| crystal | space group | system | method | remark | result |
|---|---|---|---|---|---|
| rhombohedral Na2HfWO6 | R-3, No. 148 | - | r2SCAN meta-GGA | - | mean Bader effective charge QB of Na 0.89 e; mean Bader effective charge QB of Hf 2.73 e; mean Bader effective charge QB of W 3.20 e; mean Bader effective charge QB of O -1.29 e |
| trigonal Ta2Re2STe7 | P3m1, No. 156 | - | r2SCAN+rVV10 | - | volume 25.5 Å³/atom |
| rhombohedral Ti2ZnAl3 | R-3m, No. 166 | - | HSE06 hybrid DFT | - | theoretical energy gap 0.00 eV |
| monoclinic CdMg4Se3Te2 | Cm, No. 8 | - | r2SCAN+rVV10 | - | theoretical energy gap 2.12 eV |
| monoclinic Y2Ru4BCP2 | C2/m, No. 12 | - | r2SCAN meta-GGA | - | volume 14.8 Å³/atom |
| tetragonal Cr2ReO6 | P42/mnm, No. 136 | T/K = 600 | r2SCAN+U | - | phonon frequency below which 50% of the heat is carried for a grain size of 100 nm 114 1/cm; phonon frequency below which 90% of the heat is carried for a grain size of 100 nm 320 1/cm |
| tetragonal K2NiWO2(PO4)2 | P41212, No. 92 | - | r2SCAN+U | - | VB effective density of states at 300 K 4.6e+20 per cm³; energy separation to the next valence band of the same spin 0.00 eV; energy separation between the spin-up and spin-down valence-band maxima 0.07 eV |
| monoclinic ZnInGaO4 | P21/m, No. 11 | - | r2SCAN+rVV10 | - | net spin moment 0.00 Bohr magnetons per atom |
| DyAlO3 | Pnma | holes | r2SCAN with spin–orbit coupling | - | (S²σ/τ)_max at T = 300 K 17 ×10¹⁰ W/(m K² s); (S²σ/τ)_max at T = 600 K 28 ×10¹⁰ W/(m K² s); (S²σ/τ)_max at T = 900 K 30 ×10¹⁰ W/(m K² s) |
| tetragonal Sr4MgFe2O6S2 | P-4m2, No. 115 | - | HSE06 hybrid DFT | - | theoretical energy gap 3.67 eV |
| SbAs3Te6 | Cm | - | r2SCAN+rVV10 | - | density 6.07 g/cc; energy relative to the most stable decomposition products 12 meV/atom; cohesive energy 2.73 eV per atom |
| rhombohedral In5N2As2Sb | R3m, No. 160 | - | PET-OMAD-S (machine-learned potential) | without LO-TO splitting | highest-frequency Γ mode without LO–TO splitting 511 1/cm |